[r2SCAN meta-GGA] Tl3AsSe2S in Cm: volume of the unit cell = 411.2 Å³, number of formula units Z = 2